DFT results

Compound	Space group	Functional	Result
Na2CdSnSe2S2	C2	r²SCAN+rVV10 shifted to the HSE06 gap	RI at 589 nm (along b) 2.46; refractive index for 589 nm light polarised at an angle of 5° to the a-axis 2.48; refractive index at 589 nm approximately along c* 2.69
CaGe2 in contact with ZnO(0001)	-	r²SCAN	interface energy -2.42 J/m²